First-principles data

With SCAN, we obtain for alpha-MnAs (P63/mmc) a volume of the conventional unit cell of 68.12 Å³ and a number of atoms in the cell of 4.
With r2SCAN, we obtain for La2 Ni1 O6 V1 (R-3) a volume of the conventional unit cell (hexagonal axes) of 354.3 Å³ and a number of formula units Z of 3.
With PBEsol, we obtain for B2 RuGa (Pm-3m) a volume of the conventional unit cell of 26.74 Å³, a number of formula units Z of 1 and a volume per atom of 13.37 Å³.
Calculations on H4 Pb1 Se1 (Cmcm) with r²SCAN+rVV10 yield a volume of the conventional unit cell of 409.9 Å³ and a number of atoms in the cell of 24.
Calculations on ordered Ba0.75Sr0.25B2S4 (P222) with r2SCAN yield a volume of the conventional unit cell of 590.8 Å³ and a number of atoms in the cell of 28.
With r2SCAN, we obtain for Al4 As3 Ga2 P3 (Cm) a volume of the conventional unit cell of 518.4 Å³, a number of atoms in the cell of 24 and a volume per atom of 21.60 Å³.
Calculations on Li1 Os5 Ta4 (C2/m) with r2SCAN yield a volume of the conventional unit cell (Z = 2) of 306.4 Å³.
Calculations on Cs1 O2 Y1 (P63/mmc) with r²SCANh yield a volume of the conventional unit cell of 146.9 Å³ and a number of atoms in the cell of 8.
With B3LYP, we obtain for D03-ordered Fe3Al a volume of the conventional unit cell (Z = 4) of 205.4 Å³.
With PET-OMat-S (machine-learned potential), we obtain for Ge1 Si3 Sn2 (P3m1) a volume of the conventional unit cell (12 atoms) of 308.8 Å³.
Calculations on O2 Ti1 (Fd-3m) with PBE yield a volume of the conventional unit cell (Z = 8) of 593.5 Å³ and a volume per atom of 24.73 Å³.
Calculations on Au1 Ca1 H1 (P63/mmc) with r2SCAN yield a volume of the conventional unit cell (6 atoms) of 112.7 Å³.